Calculated properties

DFT-PBEsol gives diamond cubic Si (Fd-3m) (at 4 GPa) a Grüneisen parameter at 300 K of 0.203, a heat capacity at 300 K under constant pressure of 19.62 J/(mol K) and a standard entropy at 298.15 K of 19.41 J/(mol K). When Si (Fd-3m) at ambient pressure is measured, the Grüneisen parameter is 0.46 (thermal Grüneisen parameter), the heat capacity is 20 J/(mol K) (at STP) and the standard entropy is 18.83 J/(mol K) (298.15 K). DFT-PBEsol predicts that HgTe (F-43m) has a Grüneisen parameter at 300 K of 0.603, a heat capacity at 300 K under constant pressure of 49.14 J/(mol K) and a standard entropy at 298.15 K of 106.26 J/(mol K). When it is measured, the Grüneisen parameter is 0.46 (high-temperature value, thermal expansion), the heat capacity is 53.8 J/(mol K) (300 K) and the standard entropy is 27 cal/(mol K) (298 K). DFT-PBEsol gives rock-salt BaSe (Fm-3m) (at 3 GPa) a Grüneisen parameter at 300 K of 1.256, a heat capacity at 300 K under constant pressure of 49.28 J/(mol K) and a standard entropy at 298.15 K of 87.16 J/(mol K). In experiments on BaSe (cubic, Fm-3m) at ambient pressure, the standard entropy is 91 J/(mol K). DFT-PBEsol gives beta-HgS (F-43m) a Grüneisen parameter at 300 K of 0.337, a heat capacity at 300 K under constant pressure of 47.00 J/(mol K) and a standard entropy at 298.15 K of 87.46 J/(mol K). When it is measured, the heat capacity is 48.8 J/(mol K) (sphalerite, 300 K) and the standard entropy is 19.9 cal/(mol K) (metacinnabar). DFT-PBEsol gives cubic Na (#229) (pressurized to 4 GPa) a Grüneisen parameter at 300 K of 0.961, a heat capacity at 300 K under constant pressure of 24.94 J/(mol K) and a standard entropy at 298.15 K of 41.55 J/(mol K). As measured, Na (Im-3m) at ambient pressure has a standard entropy of 51.21 J/(mol K) (298 K). As measured, Na (bcc, Im-3m) at ambient pressure has a Grüneisen parameter of 1.2 and a heat capacity of 28.24 J/(mol K) (298 K). DFT-PBEsol predicts that zinc-blende ZnS (F-43m) (at 10 GPa) has a Grüneisen parameter at 300 K of 0.287, a heat capacity at 300 K under constant pressure of 43.58 J/(mol K) and a standard entropy at 298.15 K of 56.22 J/(mol K). When ZnS (F-43m) at ambient pressure is measured, the standard entropy is 57.7 J/(mol K) (298 K, more stable of two crystalline forms). When ZnS (sphalerite, F-43m) at ambient pressure is measured, the heat capacity is 10.8 cal/(mol K) (298 K). When ZnS (zincblende, F-43m) at ambient pressure is measured, the Grüneisen parameter is -0.14 (low-temperature limit, from thermal expansion).